formula & case & functional & Seebeck coefficient at 900 K and a carrier concentration of 1e+18 cm⁻³ [uV/K] & Seebeck coefficient at 900 K and a carrier concentration of 1e+19 cm⁻³ [uV/K] & Seebeck coefficient at 900 K and a carrier concentration of 1e+20 cm⁻³ [uV/K] & Seebeck coefficient at 900 K and a carrier concentration of 1e+21 cm⁻³ [uV/K] \\
\hline
rhombohedral SmOF & p-type carriers & r²SCAN + spin-orbit coupling & 803 & 604 & 406 & 207 \\